Simulation summary

[PET-MAD, on structures that it relaxed and DFT didn't] BaZrN2 in P4/nmm, (001) surface (remark: on (001), O next to Ba, H to N): energy of H2O's fragments side by side by a learned potential, which relaxed the structures = -1.97 eV